DFT results

r²SCAN gives Hf7CuAl (Cmmm) a bulk modulus B0 of 113 GPa.